Simulation summary

r2SCAN+rVV10 gives LaZn$_{5}$(11$\bar{2}$1) on top of BAs(110) (remark: this method failed a lab check: work of separation) an interface separation energy of 1.69 J m-2. r2SCAN+rVV10 gives Pm-3m CuAu3(111) on P-6m2 WC(11-20) an interface separation energy of 3.33 J m-2, a minimum atom–atom distance between film and substrate of 2.14 Å and a V$_{CPD}$ of 0.279 eV. r2SCAN+rVV10 predicts that KCl(100) on top of PtF$_{4}$(010) has an interface separation energy of 0.375 J m-2, a minimum atom–atom distance between film and substrate of 2.54 Å and an interface dipole (ID) of -2.86 eV. r2SCAN+rVV10 predicts that the CoTe bilayer (remark: this method failed a lab check: work of separation) has a separation work of 0.346 J m-2.